Calculations on LiTiPd2 (#225) with PBEsol yield a net magnetic moment μ of 0.00 μ_B/atom.
With PBEsol, we obtain for Ba4Se3S (#221) an orientationally averaged effective hole mass (harmonic average) of 0.462 m₀, a Voigt–Reuss–Hill shear modulus of 23.56 GPa, a polycrystalline Young's modulus (Hill) of 59.50 GPa, a maximum zone-centre vibrational frequency of the computational cell of 133.2 cm-1, a mixing energy relative to BaS and BaSe in the Fm-3m structure of 8.966 meV per atom and a Poisson's ratio (Voigt–Reuss–Hill average) of 0.263.
Calculations on NaNCO (#160) (external pressure of 2 GPa) with PBEsol yield a frequency of the lowest Γ-point optical mode (negative values denote imaginary frequencies) of 136.9 cm-1.
With r2SCAN, we obtain for MgNiP (#216) a DOS near EF (about ±0.2 eV) of 0.504 states/eV per atom and an average Fermi velocity of 5.732 10⁵ m/s.
Calculations on WRu3B8 (#25) with r2SCAN yield a crystallographic density Dx of 8.82 g/cm³, a signed distance to the hull of all other phases (positive above) of -1 meV per atom, a cohesive energy (E_coh) of 6.70 eV per atom and a density of states at the Fermi level of 0.24 per eV per atom.
Calculations on a nanosheet of GeSb2Se4 (parallel-stacked bilayer with Se directly above non-interfacial Se) with rev-vdW-DF2 (remark: doubtful) yield an electron work function of 4.72 eV.
Calculations on Sr2NH (#166) with PBEsol yield a c33 of 63.71 GPa, a c44 of 25.41 GPa, a Poisson's ratio (Voigt–Reuss–Hill average) of 0.212, a speed of sound (longitudinal, polycrystalline) of 4.593 km/s, a polycrystalline transverse sound velocity of 2.776 km/s and a Debye temperature derived from elastic moduli of 340.8 K.
Calculations on KMgNbOF5 (#99) with r2SCAN yield a crystallographic density Dx of 3.29 g/cm³, a signed distance to the hull of all other phases (positive above) of 152 meV per atom and a cohesive energy (E_coh) of 5.05 eV per atom.